Calculated properties

PBEsol gives MgIr4Zn2Ga (space group P4/mmm) a conventional cell volume (Z = 1) of 109.7 Å³.